First-principles data

* BeMgSi2P4 (I-4, No. 82): r2SCAN static ε_r 10.2